DFT results

When Ca3Au2Mg2Sb4 (P-3m1) is calculated with MACE-MPA-0 (machine-learned potential), the cell volume (11 atoms) is 298.9 Å³.
When trigonal CdHfMoO$_{6}$ (P312) is calculated with LAK, the unit cell volume (9 atoms) is 117.6 Å³ and the volume per atom is 13.07 Å³.
When tetragonal Hf$_{2}$O$_{8}$SiSn (I$\bar{4}$m2) is calculated with MACE-MPA-0+D3(BJ) (machine-learned potential), the volume of the conventional unit cell is 290.6 Å³ and the number of formula units Z is 2.
We ran DFT-r2SCAN on HfMnCo2Ir2Al2 (P-4m2) and found that its unit cell volume is 110.0 Å³ and its number of formula units Z is 1.
We ran AM05 on tetragonal F$_{2}$SSn (P4/mmm) and found that its cell volume (Z = 1) is 90.36 Å³.
When SrCu2Al (P63/mmc) is calculated with DFT-r2SCAN, the cell volume V (8 atoms) is 168.9 Å³.
When tetragonal ClPZn$_{2}$ (I$\bar{4}$2d) is calculated with DFT-HSE06, the volume of the conventional unit cell (16 atoms) is 360.6 Å³.
When tetragonal MoTi$_{5}$ (P4/mmm) is calculated with PET-MAD-S 1.6 (machine-learned potential), the conventional cell volume (Z = 1) is 102.7 Å³.
When CdIn2Se2Te2 (C2) is calculated with SCAN+rVV10, the conventional cell volume (Z = 2) is 447.9 Å³.
We ran r2SCAN+U on monoclinic MnO$_{4}$Sn (P2$_{1}$/c) and found that its unit-cell volume (12 atoms) is 127.8 Å³ and its volume per atom is 10.65 Å³.
When rhombohedral BaCl$_{6}$Os (R$\bar{3}$m) is calculated with r2SCAN+rVV10, the unit cell volume (hexagonal axes, 24 atoms) is 605.5 Å³ and the volume per atom is 25.23 Å³.
We ran DFT-r2SCAN on monoclinic Ni$_{6}$Sc$_{2}$Si (C2/m) and found that its cell volume (18 atoms) is 230.9 Å³.